Calculated properties

scandium zirconium gallium nitride Sc2ZrGaN (P4/mmm) by MACE-MPA-0 (machine-learned potential) -> lowest zone-center optical phonon frequency (negative if imaginary) 118.4 1/cm
Mn5Ru6Ge (Cmmm) by r2SCAN -> average Bader charge of Mn 0.72 e, average Bader charge of Ru -0.63 e, average Bader charge of Ge 0.15 e
Ca-La-Ir compound CaLa5Ir4 (C2/m) by r2SCAN -> N(EF) 0.46 per eV per atom
4H-SiC (P63mc), vacancy of Si next to a vacancy of Si by r2SCAN (remark: v_Si–v_Si(-3) can rearrange into a lower defect; the host may rearrange around v_Si–v_Si(-3); v_Si–v_Si(-4) can rearrange into a lower defect; v_Si–v_Si(-4) may not be converged) -> (3-/4-) defect level above the top of the valence band 2.59 eV
Yb-Mg-Bi compound YbMg2Bi2 (P-3m1) by r2SCAN+rVV10 -> absolute value of the nuclear quadrupole coupling constant of bismuth 51.0 MHz, highest NQR transition frequency for Bi 8.50 MHz
gold aluminum silicide AuAlSi2 (P21/m) by r2SCAN -> volume 19.1 Å^3/atom
β-VAgO3 (Cm), conduction electrons by HSE06 + SOC -> Seebeck coefficient at 600 K and a carrier concentration of 1e+18 cm⁻³ -781 μV/K, Seebeck coefficient at 600 K and a carrier concentration of 1e+19 cm⁻³ -583 μV/K, Seebeck coefficient at 600 K and a carrier concentration of 1e+20 cm⁻³ -385 μV/K, Seebeck coefficient at 600 K and a carrier concentration of 1e+21 cm⁻³ -191 μV/K
NbON (P1) by r2SCAN shifted to the HSE06 gap -> refractive index at 589 nm for light polarized at 39° to b 3.07, refractive index at 589 nm in a direction 38° from the a axis 3.12, refractive index at 23° from [001] at a wavelength of 589 nm 3.36
Ag-Zn-Ga compound Ag2Zn2Ga5 (P-1) by r2SCAN -> width of the hyperbolic region 0.00 eV, average interband ε₂ between 800 and 2500 nm 58
Ru2Ni2La2PbSrO12 (P-1) by r2SCAN (remark: the magnetic order is undecided) -> maximum local magnetic moment 1.63 μB, saturation magnetization 0.00 T, FM stabilisation energy against the most favourable competing order -22.5 meV per magnetic atom
Zn2Ti3O8 (C2/m) by r2SCAN (remark: has imaginary modes) -> largest imaginary phonon frequency -34 1/cm, phonon cutoff frequency 750 1/cm, highest longitudinal-optic mode frequency at the Brillouin zone centre 750 1/cm
Ag2BiScSe4 (P2/m) by r2SCAN shifted to the HSE06 gap -> refractive index at 589 nm in a direction 9° from the a axis 4.35, refractive index for 589 nm light polarised parallel to the b-axis 5.07, refractive index at 589 nm approximately along c* 5.65
Zr6PdC4 (Cmcm) by r2SCAN -> distance between the nearest zirconium and carbon atoms 2.26 Å, distance between the nearest zirconium and palladium atoms 2.64 Å
Ba6N2Te3 (R-3c) by r2SCAN and r2SCAN+rVV10 -> maximum polar LO phonon wavenumber 389 1/cm
BaTa2As2 (I4/mmm) by r2SCAN -> R(450 nm) 38 %, R(550 nm) 33 %, R(633 nm) 39 %, R(650 nm) 39 %
A15 Mo3Ge, absolute temperature 300 K by r2SCAN -> median mean free path Λ of thermal energy carriers 36 nm, median vg (heat carriers) 2.9 km/s, median phonon lifetime (heat-carrying modes) 15 ps
In0.75Al0.25P0.9375Sb0.0625–CdS heterointerface, strained to In0.75Al0.25P0.9375Sb0.0625 (110) by HSE06 + SOC (remark: this method failed a lab check: barrier for electrons) -> Ec(CdS) - Ec(In0.75Al0.25P0.9375Sb0.0625) -0.519 eV
Mn2GeC (P63/mmc), double counting: fixed, bands: r2scan, kelvin: 600 by r2SCAN+DMFT at 600 K with a fixed double counting, paramagnetic -> band gap of the paramagnetic state from DMFT 0.0 eV, long-time local moment from DMFT 1.31 μB, instantaneous on-site magnetic moment m_inst (DMFT) 2.29 μB
cesium yttrium magnesium selenide CsYMgSe3 (Cmcm) by PET-OMAD-S (machine-learned potential) -> formation energy -1.59 eV/atom
yttrium niobium ruthenium silicide Y2NbRu5Si2 (P4/mbm) by r2SCAN -> imaginary part of the dielectric constant due to interband transitions at 0.5 eV 26, imaginary part of the dielectric constant due to interband transitions at 0.75 eV 14, imaginary part of the dielectric constant due to interband transitions at 1 eV 17, imaginary part of the dielectric constant due to interband transitions at 1.25 eV 21, imaginary part of the dielectric constant due to interband transitions at 1.5 eV 18, imaginary part of the dielectric constant due to interband transitions at 2 eV 22
copper indium aluminum selenide Cu2InAlSe4 (I-42m), point defect Mg_In, at the defect's most favorable μ limit by r2SCAN with HSE06 band edges -> formation energy with the Fermi level at midgap 0.13 eV
Hf-Ir-Zn compound HfIr2Zn (P4/mmm) by r2SCAN -> volume 15.3 Å^3/atom
strontium cadmium oxide Sr2CdO3 (Imm2), +2.4% equibiaxial strain in (001), other strain components zero by HSE06 (remark: doubtful: the cells may differ in a second way, such as a distortion that only some of them made, so their differences needn't come from the stated change) -> lowest zone-center optical phonon frequency (negative if imaginary) 85.78 1/cm
Ag2ZnSiS4 (Pmn21) by r2SCAN -> Ag-projected ⟨ωph⟩ 70 1/cm, Zn-projected ⟨ωph⟩ 138 1/cm, Si-projected ⟨ωph⟩ 382 1/cm, S-projected ⟨ωph⟩ 266 1/cm